r2SCAN with HSE06 band edges gives a crystalline Ru₃Pt electrode on ZrO₂, with 7 O/nm² at the interface (remark: a learned potential made the glass; doubtful) a hole barrier of 2.183 eV.

r²SCAN predicts that Hf₃PdCoAuAl₃ (space group P6̄) has a volume of 16.9 Å³ per atom.